Calculated properties

| formula | symmetry | method | remark | result |
|---|---|---|---|---|
| ZnFeO2 | P-4m2 | PBE0 | - | conventional cell volume 48.52 Å³; number of atoms in the cell 4 |
| KGeI2Br | P4/mmm | DFT (PBEsol) | doubtful | cell volume V (Z = 1) 182.6 Å³ |
| hcp Ru | P63/mmc | DFT (PBE) | - | volume of the conventional unit cell (2 atoms) 27.51 Å³ |
| NbCuTe2 | P21/m | DFT (PBEsol) | - | cell volume V 173.0 Å³; number of atoms in the cell 8 |
| L12 VRh3 | - | r2SCAN meta-GGA | - | unit-cell volume 53.97 Å³; number of atoms in the cell 4 |
| ScAlN2 | Cm | r2SCAN meta-GGA | - | unit cell volume 294.0 Å³; number of atoms in the cell 24 |
| Sr2CaTi2O7 | I4mm | DFT (PBE) | - | cell volume V 309.8 Å³; number of atoms in the cell 24 |
| WTi2Ge2Si4 | C2/m | DFT (PBEsol) | - | conventional cell volume 257.4 Å³; number of formula units Z 2 |
| Ba2OTe | R-3m | r2SCAN meta-GGA | - | volume of the unit cell (hexagonal axes, 12 atoms) 370.8 Å³ |
| CsCl-type NH4Cl | P-43m | MS2 | - | unit cell volume 56.58 Å³; number of atoms in the cell 6; volume per atom 9.430 Å³ |
| MoO(PO4) | Cc | r²SCAN+U | - | unit cell volume (Z = 4) 346.9 Å³ |
| K6O2Se | P-31m | HSE06 hybrid DFT | - | unit cell volume (9 atoms) 290.8 Å³ |
| WMo4Ni | P-1 | r2SCAN meta-GGA | - | conventional cell volume (Z = 1) 89.91 Å³ |
| Pd2MnGa | I4/mmm | r2SCAN meta-GGA | - | unit cell volume (Z = 2) 116.3 Å³ |
| Bi2ZnTiO6 | Cm | r²SCAN+D4 | - | volume of the unit cell 323.8 Å³; number of formula units Z 2 |
| SnGeSe3 | P-31m | r²SCAN+rVV10 | - | volume of the unit cell 260.1 Å³; number of formula units Z 2 |
| PtPd2Ga | Fmmm | r²SCAN+SOC | - | unit cell volume 474.6 Å³; number of atoms in the cell 32 |
| InSeBr | R3m | DFT (PBE) | - | unit cell volume (hexagonal axes) 304.7 Å³; number of formula units Z 3; volume per atom 33.86 Å³ |
| Ag11V12O36 | Cm | r2SCAN meta-GGA | - | cell volume (118 atoms) 1486 Å³; volume per atom 12.59 Å³ |
| Ca2SnSe2S | Imm2 | rSCAN | - | unit cell volume 309.8 Å³; number of atoms in the cell 12; volume per atom 25.81 Å³ |
| Er2RhIr | P4/mmm | r2SCAN meta-GGA | - | unit cell volume (4 atoms) 76.48 Å³ |
| V3Cr5 | Cmmm | r2SCAN meta-GGA | - | unit-cell volume (16 atoms) 205.3 Å³; volume per atom 12.83 Å³ |
| Rb2AuCuSe2 | C2/m | optB88-vdW | - | volume of the conventional unit cell (12 atoms) 413.0 Å³; volume per atom 34.41 Å³ |
| Y3Au2Zn3 | Cmcm | DFT (PBEsol) | - | unit cell volume 660.6 Å³; number of atoms in the cell 32 |